First-principles data

lanthanum scandium borate (LaSc3(BO3)4) [C2/c] was studied in HSE06, where its theoretical band gap equals 6.4 eV. monoclinic zinc diarsenide was studied in B3LYP, where its theoretical band gap equals 1.2 eV. Measurements on ZnAs2 (P21/c) find a band gap of 0.92 eV. PbSi4C5 [P3m1] was studied in TPSSh, where its theoretical band gap equals 0.6 eV. YLiCl4 [C2/m] (uniaxial [010] strain of +2%, laterally clamped) was studied in HSE06+D3, where its theoretical band gap equals 5.3 eV. Within r2SCAN+U+rVV10, CuOsCl6 [C2/m] is found to have a theoretical band gap of 0.2 eV. ordered Ba0.5Ca0.5F2 [Cmc21] was studied in r2SCAN, where its theoretical band gap equals 7.1 eV. Cu3Al2Se6O18 [P21/c] was studied in HSE06, where its theoretical band gap equals 3.2 eV. Within r2SCAN, Hg2PdY3 [P-3m1] is found to have a theoretical band gap of 0.0 eV. PaNpZr2N4 [P2/m] was studied in HSE06, where its theoretical band gap equals 0.0 eV. A sheet of ScSCl [Pmmn] (3 layers) was studied in rev-vdW-DF2, where its theoretical band gap equals 2.0 eV. ordered GaP0.8Sb0.2 [Imm2] (under biaxial strain of +1% in the (100) plane) was studied in HSE06, where its theoretical band gap equals 1.3 eV. Within HSE06, γ-CuTi (+2.4% biaxial strain in (100), no Poisson relaxation) is found to have a theoretical band gap of 0.0 eV.